formula & symmetry & system & theory & remark & result & measured \\
\hline
Sc$_5$Si$_3$ & I4/mcm & - & DFT (r2SCAN) & - & electron count per formula unit in the interstitial region 0.17 & - \\
zinc-blende aluminum antimonide & - & applied [110]–[001] shear of +2.25% & DSH & - & computed minimum vertical band gap 2.209 eV & unstrained AlSb (F-43m): smallest direct gap 2.27 eV (300 K) \\
TiS5 & Cmcm & - & r2SCAN with spin–orbit coupling & The undoped crystal's own electrons and holes change the coefficient by 10 μV/K or more up to 10¹⁹ per cm³ at 300 K, up to 10¹⁹ at 600 K and up to 10²⁰ at 900 K, and the second set's often at heavier doping and lower temperature too. Those values, of which some even have their sign reversed, hang on the gap, and on giving electrons and holes the same relaxation time. r2SCAN usually makes a gap too narrow. HSE06 gives these bands a gap of 0.06 eV & intrinsic carrier density at 300 K 3e+18 cm⁻³; intrinsic carrier density at 600 K 1.4e+19 cm⁻³; intrinsic carrier density at 900 K 3.6e+19 cm⁻³ & - \\
barium ditelluride (BaTe$_2$) & I4/mcm & point defect N$_{\mathrm{Te}}$ & r2SCAN+rVV10 with HSE06 band edges & - & number of unpaired electrons in the 0 charge state 1; number of unpaired electrons in the -1 charge state 0.00 & - \\
Pt$_7$In$_3$ & C2/m & - & DFT (r2SCAN) & - & interband part of Im ε(ω) at a photon energy of 0.5 eV 67; interband part of Im ε(ω) at a photon energy of 0.75 eV 40; interband part of Im ε(ω) at a photon energy of 1 eV 33; interband part of Im ε(ω) at a photon energy of 1.25 eV 33; interband part of Im ε(ω) at a photon energy of 1.5 eV 32; interband part of Im ε(ω) at a photon energy of 2 eV 28 & - \\
Y2Ni16Zn & R3m & - & DFT (r2SCAN) & - & G 81 GPa; Young's modulus 210 GPa & - \\
Ba4Zr3TiO12 & I4mm & - & DFT (r2SCAN) & - & V$_{zz}$(Ba) -2.69 ×10²¹ V/m²; electric field gradient asymmetry η at the barium nucleus 0.06; magnitude of the Ba quadrupole coupling constant 15.4 MHz; maximum barium nuclear quadrupole resonance (NQR) frequency 7.68 MHz; V$_{zz}$(Ti) 0.08 ×10²¹ V/m²; electric field gradient asymmetry η at the titanium nucleus 0.00 & - \\
Ba$_2$Pt$_6$SiAs & R-3m & - & DFT (r2SCAN) & - & compression modulus 122 GPa & - \\
Nb$_5$B$_2$As & Fmmm & point defect N$_{\mathrm{i}}^{0}$, 32 atoms per supercell, pure elements as reference & DFT (PBEsol) & - & formation energy E$_f$ -0.43 eV & - \\
Bi$_2$SbAsS$_6$Se$_2$ & P1 & - & hybrid DFT (HSE06) & - & computed E$_g$ 2.15 eV & - \\
Mg$_2$HF$_3$ & Amm2 & - & DFT (r2SCAN) & - & formation energy -2.93 eV atom⁻¹ & - \\
Fr$_2$NaLaBr$_6$ & Fm-3m & - & r2SCAN+rVV10 & - & formation energy -2.10 eV atom⁻¹ & - \\
AuSbO$_3$ & C2/m & point defect Er$_{\mathrm{Sb}}$, in equilibrium with the host's decomposition products & r2SCAN with HSE06 band edges & further charges may be stable; The perfect crystal gains by a distortion that a defect or a carrier set off in another calculation, so it is probably unstable at 0 K, and these numbers are for the undistorted form & ΔH$_f$ (E$_F$ = E$_{VBM}$ + E$_g$/2) 2.54 eV & - \\
ScAgS$_2$ & R-3m & - & DFT (r2SCAN) & - & computed E$_g$ 1.69 eV & - \\
Hg$_7$SnP$_4$Br$_6$ & P2$_1$3 & point defect V$_{\mathrm{Hg}}^{0}$, Hg-rich growth conditions & r2SCAN+rVV10 & - & formation energy E$_f$ 1.55 eV & - \\
Cs$_2$LiScCl$_6$ & R-3m & point defect Zr$_{\mathrm{Sc}}$, crystallographic site 3b, atomic coordinates (0, 0, 0.5) & r2SCAN+rVV10 with HSE06 band edges & further charges may be stable & donor level (+/0) above E$_v$ 4.02 eV; donor level (+/0) below E$_c$ 1.39 eV & - \\